Heusler Co$_{2}$MnSi by PBEsol+DMFT at 600 K with a fixed double counting → magnetic ions' share of the states at the poorer edge of the gap by DMFT, taken as 0 if there is no gap or a wide band sets it 0.00 %